At the PBEsol level, Br1 Mg1 P1 Se2 (space group C2/m, No. 12) shows a bulk modulus of 27 GPa.

At the r2SCAN level, Ge2 Sb1 Sc6 Se3 (space group C2/m, No. 12) shows an elastic constant (C44) of 68.4 GPa, an elastic constant (C55) of 45.6 GPa, an elastic constant (C66) of 43.9 GPa, an elastic constant (C15) of 9.9 GPa, an elastic constant (C25) of -5.1 GPa and an elastic constant (C35) of -5.7 GPa.

According to r2SCAN, Ge1 Sc1 Zn2 (space group P4/mmm, No. 123) has a states at the Fermi level of 0.26 per eV per atom.

According to rev-vdW-DF2, Bi2Sb4SeTe8 (space group P3m1) (+6.75% shear strain between [1-100] and [11-20]) has an energy relative to the unstrained cell of 12.28 meV/atom and a shear stress of 1.776 GPa.

At the r2SCAN level, Mg2 O4 Si1 (space group P-3m1, No. 164) ((0001) in-plane biaxial strain of +2%) shows a strain normal to the (0001) plane of -0.709 %.

According to r2SCAN, LaAg3S3 (space group R-3) has a static dielectric constant of 15.

According to r2SCAN, Ge4 Pt1 Rh3 (space group Pm, No. 6) has an elastic constant (C44) of 81.9 GPa, an elastic constant (C55) of 90.6 GPa, an elastic constant (C66) of 90.2 GPa, an elastic constant (C15) of -0.1 GPa, an elastic constant (C25) of -0.8 GPa and an elastic constant (C35) of 2.5 GPa.

According to r2SCAN, pyrite-type GeN2 (space group Pa-3) (at 600 K) has a frequency below which heat is carried (50%) of 109 cm-1 and a frequency below which heat is carried (90%) of 316 cm-1.

According to r²SCAN+rVV10, S3 Sb1 Tl3 (space group R3m, No. 160) has a mean phonon frequency (Tl) of 45 cm-1, a mean phonon frequency (Sb) of 122 cm-1 and a mean phonon frequency (S) of 186 cm-1.

According to G0W0+BSE, orthorhombic CaF2 has a binding energy of the lowest direct exciton of 1.739 eV, an energy of the lowest bright exciton of 10.21 eV and a refractive index at 589 nm with excitons of 1.494. As measured, CaF2 (Fm-3m) has an exciton binding energy of 1 eV (single crystal, from exciton peak to conduction band bottom, spectra accuracy about 0.6 eV, X-ray emission/quantum yield spectra). As measured, CaF2 (fluorite) has a refractive index of 1.434 (single crystal, average index).

At the r2SCAN level, Bi1 Pd6 Y12 (space group Im-3, No. 204) shows a states at the Fermi level per eV per atom of its element (Y 4d) of 0.58, a states at the Fermi level per eV per atom of its element (Pd 4d) of 0.075, a states at the Fermi level per eV per atom of its element (Bi 6s) of 0.032 and a states at the Fermi level per eV per atom of its element (Bi 6p) of 0.22.

At the r²SCAN+rVV10 level, Cr2 K3 Te6 V1 (space group C2/m, No. 12) shows a magnetic moment of 0.7 μB/atom.

According to HSE06 with spin–orbit coupling, electrons in Br3 Nb1 Se1 (space group P2/c, No. 13) has a highest power factor over relaxation time (300 K) of 7.3 ×10¹⁰ W/(m K² s), a highest power factor over relaxation time (600 K) of 12 ×10¹⁰ W/(m K² s) and a highest power factor over relaxation time (900 K) of 12 ×10¹⁰ W/(m K² s).

According to HSE06, Ca6As2PN (space group P21/c) has a calculated band gap of 1.9 eV.

According to r2SCAN, O5 Sr1 Tl1 V1 (space group C2/c, No. 15) has a shear modulus of 27.5 GPa and a Young's modulus of 74.3 GPa.

According to r2SCAN, the (101) surface of Ni4Ir3 (space group I4/mmm) (ending in half a plane of Ni over half a plane of Ir, half a plane of Ni, Ir, Ni and Ni) has an outer atoms move out from slab middle (Ni) of -0.27 Å.

At the HSE06 level, As3 O13 Sr5 (space group P6_3/m, No. 176) shows a calculated least direct gap of 3.57 eV.

According to r²SCAN+SOC, a neutral S vacancy defect (site 1 of 3) in Cd6 S5 Se1 (space group C2, No. 5) (36 atoms per supercell, pure elements as reference) (remark: doubtful: it includes the strain energy of another functional's geometry) has a formation energy of 3.0 eV.

At the r²SCAN with spin–orbit coupling level, Mn1 Zn1 Zr2 (space group P4/mmm, No. 123) shows a magnetic anisotropy constant of -0.38 MJ/m³, a magnetic anisotropy energy of -0.18 meV per magnetic atom and a spin magnetisation of 0.29 T.

At the r2SCAN level, Be1 Si1 Zr1 (space group P6_3/mmc, No. 194) shows a field gradient's asymmetry (Si) of 0.00.

According to r2SCAN, LiScNiSi (space group F-43m) has a r2SCAN gap without the coupling of 0.81 eV.

At the r²SCAN+rVV10 level, a HoNiSb (110) (F-43m)/ZrO2 (100) (P4_2/nmc) junction shows a work of separation of 1.52 J/m², a shortest distance across of 1.94 Å and an interface dipole of 0.855 eV.

At the r²SCAN+rVV10 level, Br6 Gd1 Rh1 (space group C2, No. 5) shows a hole mass within layers of 3.7 m_e, a hole density of states mass of 3.3 m_e, an effective density of valence states at 300 K of 1.5e+20 per cm³, a distance to the next valence band of its spin of 0.22 eV and a distance to the valence top of the other spin of 0.03 eV.

According to r2SCAN, ScCoNiIn (space group F-43m) has a states at the Fermi level of 0.36 per eV per atom.